formula	space group	case	functional	remark	result
CuSbF6	P-31c	-	DFT-r2SCAN	-	ε1 at 633 nm -1.6; imaginary relative permittivity (2nk) at 633 nm 1.8
RhSnS (rhodium tin sulfide)	P2_1/c	(001) surface, top layer Sn, then RhS	DFT-r2SCAN	-	displacement of surface tin atoms away from the middle of the slab -0.33 Å
thortveitite-type Mn2P2O7	-	(11-1) surface, top layer half a plane of O, then half a plane of O and P	r²SCAN+U	-	displacement of surface oxygen atoms away from the middle of the slab -0.61 Å
Aurivillius-phase Bi2W2O9	Pbcn	Bi_W	DD-RSH-CAM	-	(-1/0) defect level above the top of the valence band 1.39 eV; (-1/0) defect level below the bottom of the conduction band 2.79 eV
Ga2Al5As7 (gallium aluminum arsenide)	R3m	-	GFN1-xTB (tight binding)	-	volume per atom 22.3 Å³/atom
AcAlPuO6 (actinium aluminum plutonium oxide)	P312	-	r²SCAN+U	-	E above hull 124 meV per atom; volumetric mass density 7.57 g/cm³
K3NpO2F5	I41/a	O 1s core level	DFT-HSE06	-	binding energy with respect to the top of the valence band 527.87 eV
CoIrGe2	Pmn21	-2% uniaxial strain along [010]	DFT-PBEsol	without LO-TO splitting	highest phonon wavenumber at q = 0 (without LO–TO splitting) 288 cm^-1
PdPt2TeS5	Cm	-	r²SCAN+D3(BJ)	-	volumetric mass density 7.338 g/cm³; average distance from each atom to its closest neighbor 2.410 Å; unit cell dimension a 12.12 Å; b 3.618 Å; lattice constant c 8.153 Å; angle β between the conventional lattice vectors a and c 96.50 deg
Rb2AuNbS4 (rubidium gold niobium sulfide)	Fddd	-	r²SCAN+rVV10	-	minimum Nb–S interatomic distance 2.31 Å; minimum Au–S interatomic distance 2.49 Å; minimum Rb–S interatomic distance 3.40 Å
K5CoO2Se	P4/mmm	-	r²SCAN+rVV10	-	effective mass of electrons 0.93 m_e
Ag2CdGeTe2Se2	C2	-	r²SCAN + SOC	The undoped crystal's own electrons and holes change the coefficient by 10 μV/K or more up to 10¹⁹ per cm³ at 600 K and up to 10²⁰ at 900 K, and the second set's often at heavier doping and lower temperature too. Those values, of which some even have their sign reversed, hang on the gap, and on giving electrons and holes the same relaxation time. r2SCAN usually makes a gap too narrow. HSE06 gives these bands a gap of 0.67 eV	S (undoped, third-best conducting axis, 300 K) -339 uV/K; S (undoped, third-best conducting axis, 600 K) -180 uV/K; S (undoped, third-best conducting axis, 900 K) -140 uV/K
MgO2H2(0001) (P-3m1) covered by Zn2SnO4(101) (Imma) [spinel (111)]	-	-	r²SCAN+rVV10	-	work per unit area to separate the interface into two free surfaces 1.00 J/m^2; shortest interatomic distance across the interface 1.76 Å; interface dipole Δ 3.37 eV
La6Sb2TeS3	C2/m	-	r²SCAN+rVV10	-	zz component of the Sb electric-field-gradient tensor in its principal axis system -0.85 ×10²¹ V/m²; electric field gradient asymmetry η at the antimony nucleus 0.21; magnitude of CQ(Sb) 11.2 MHz; maximum antimony nuclear quadrupole resonance (NQR) frequency 3.33 MHz; zz component of the Te electric-field-gradient tensor in its principal axis system 3.57 ×10²¹ V/m²; electric field gradient asymmetry η at the tellurium nucleus 0.76
intermetallic Zr6TaZn5	Immm	-	DFT-r2SCAN	-	density of electronic states at εF 0.96 per eV per atom
Ni2PdGe (nickel palladium germanide)	P4/mmm	-	DFT-PBEsol	-	ΔEf -0.32 eV/atom